DFT results

Crystal	Symmetry	Functional	Bare plasma frequency ωpl [eV]	rms Fermi velocity ⟨v_F²⟩^(1/2) [×10⁵ m/s]	Interconnect figure of merit ρλ [×10⁻¹⁶ Ω m²]	Lowest plasma frequency ωp [eV]	ωp,max [eV]	ρλ product along the best axis [×10⁻¹⁶ Ω m²]
TiTa14Ru intermetallic	Cmmm	r2SCAN	5.44	4.29	7.75	4.65	6.57	5.40
Mg8Cu2Ag intermetallic	C2/m	r2SCAN	6.41	10.2	12.9	6.17	6.71	11.7